Simulation summary

* rhabdophane-type yttrium phosphate: r2SCAN shifted to the HSE06 gap onset of direct absorption at 1 per μm 7.73 eV, calculated onset above band gap 0.47 eV, onset of direct absorption at 10 per μm 7.82 eV, direct absorption at 589 nm 0.00 per μm, efficiency of an ideal solar cell 0.5 μm thick by direct absorption 0.0 %
* monoclinic rubidium magnesium zinc chloride (RbMgZnCl5) (C2/c): r2SCAN+rVV10 shifted to the HSE06 gap onset of direct absorption at 1 per μm 6.04 eV, calculated onset above band gap 0.07 eV, onset of direct absorption at 10 per μm 6.65 eV, direct absorption at 589 nm 0.00 per μm, efficiency of an ideal solar cell 0.5 μm thick by direct absorption 0.0 %
* rhombohedral thallium indium actinium bromide (TlIn2AcBr6) (R3): r2SCAN+rVV10 shifted to the HSE06 gap onset of direct absorption at 1 per μm 3.49 eV, calculated onset above band gap 0.06 eV, onset of direct absorption at 10 per μm 3.78 eV, direct absorption at 589 nm 0.00 per μm, efficiency of an ideal solar cell 0.5 μm thick by direct absorption 1.3 %
* tetragonal BiTaO4 (bismuth tantalate) (I41/a): r2SCAN shifted to the HSE06 gap with spin–orbit coupling onset of direct absorption at 1 per μm 4.20 eV, calculated onset above band gap 0.18 eV, onset of direct absorption at 10 per μm 4.29 eV, direct absorption at 589 nm 0.00 per μm, efficiency of an ideal solar cell 0.5 μm thick by direct absorption 0.0 %
* monoclinic strontium gallium oxide (SrGa4O7) (C2/c): r2SCAN shifted to the HSE06 gap onset of direct absorption at 1 per μm 4.56 eV, calculated onset above band gap 0.19 eV, onset of direct absorption at 10 per μm 5.46 eV, direct absorption at 589 nm 0.00 per μm, efficiency of an ideal solar cell 0.5 μm thick by direct absorption 0.0 %
* molysite (FeCl3) (R-3): r2SCAN+U+rVV10 shifted to the HSE06 gap onset of direct absorption at 1 per μm 2.97 eV, calculated onset above band gap 0.12 eV, onset of direct absorption at 10 per μm 3.11 eV, direct absorption at 589 nm 0.00 per μm, efficiency of an ideal solar cell 0.5 μm thick by direct absorption 4.8 %
* Tl2BiAuCl6 (P1): r2SCAN+rVV10 shifted to the HSE06 gap onset of direct absorption at 1 per μm 3.42 eV, calculated onset above band gap 0.28 eV, onset of direct absorption at 10 per μm 4.21 eV, direct absorption at 589 nm 0.00 per μm, efficiency of an ideal solar cell 0.5 μm thick by direct absorption 1.9 %
* monoclinic C8H17B10NO (P21): r2SCAN+rVV10 shifted to the HSE06 gap onset of direct absorption at 1 per μm 5.50 eV, calculated onset above band gap 0.13 eV, onset of direct absorption at 10 per μm 5.82 eV, direct absorption at 589 nm 0.00 per μm, efficiency of an ideal solar cell 0.5 μm thick by direct absorption 0.0 %
* trigonal potassium yttrium vanadium chloride (KYVCl6) (P-31c): r2SCAN+U+rVV10 shifted to the HSE06 gap onset of direct absorption at 1 per μm 4.33 eV, calculated onset above band gap 0.17 eV, onset of direct absorption at 10 per μm 6.86 eV, direct absorption at 589 nm 0.00 per μm, efficiency of an ideal solar cell 0.5 μm thick by direct absorption 0.0 %
* monoclinic sodium cobalt gallium oxide (Na2CoGa2O6) (C2/m): r2SCAN+U shifted to the HSE06 gap onset of direct absorption at 1 per μm 3.41 eV, calculated onset above band gap 0.30 eV, onset of direct absorption at 10 per μm 3.51 eV, direct absorption at 589 nm 0.00 per μm, efficiency of an ideal solar cell 0.5 μm thick by direct absorption 1.8 %
* monoclinic Pb3Se2O6I2 (C2/c): r2SCAN shifted to the HSE06 gap onset of direct absorption at 1 per μm 3.79 eV, calculated onset above band gap 0.12 eV, onset of direct absorption at 10 per μm 4.02 eV, direct absorption at 589 nm 0.00 per μm, efficiency of an ideal solar cell 0.5 μm thick by direct absorption 0.4 %
* monoclinic cesium molybdenum fluoride (CsMoF4) (P21/c): r2SCAN+U shifted to the HSE06 gap onset of direct absorption at 1 per μm 4.79 eV, calculated onset above band gap 1.13 eV, onset of direct absorption at 10 per μm 4.85 eV, direct absorption at 589 nm 0.00 per μm, efficiency of an ideal solar cell 0.5 μm thick by direct absorption 0.0 %
* orthorhombic CIF3 (trifluoroiodomethane) (Cmce): r2SCAN+rVV10 shifted to the HSE06 gap onset of direct absorption at 1 per μm 4.99 eV, calculated onset above band gap 0.39 eV, onset of direct absorption at 10 per μm 5.08 eV, direct absorption at 589 nm 0.00 per μm, efficiency of an ideal solar cell 0.5 μm thick by direct absorption 0.0 %
* rhombohedral calcium tin bromide (CaSn3Br8) (R-3m): r2SCAN+rVV10 shifted to the HSE06 gap onset of direct absorption at 1 per μm 3.23 eV, calculated onset above band gap 0.22 eV, onset of direct absorption at 10 per μm 3.63 eV, direct absorption at 589 nm 0.00 per μm, efficiency of an ideal solar cell 0.5 μm thick by direct absorption 2.4 %
* monoclinic lead copper cobalt fluoride (PbCuCoF6) (C2/c): r2SCAN+U shifted to the HSE06 gap onset of direct absorption at 1 per μm 3.39 eV, calculated onset above band gap 0.00 eV, onset of direct absorption at 10 per μm 6.78 eV, direct absorption at 589 nm 0.00 per μm, efficiency of an ideal solar cell 0.5 μm thick by direct absorption 1.3 %
* Cs2LiLaI6 (P-3m1): r2SCAN+rVV10 shifted to the HSE06 gap onset of direct absorption at 1 per μm 4.17 eV, calculated onset above band gap 0.25 eV, onset of direct absorption at 10 per μm 4.31 eV, direct absorption at 589 nm 0.00 per μm, efficiency of an ideal solar cell 0.5 μm thick by direct absorption 0.0 %